Computed values

compound, theory, maximum zone-centre phonon frequency ω_max of the modelled cell [cm-1]
chalcopyrite CuGaTe2, HSE12s, 210.5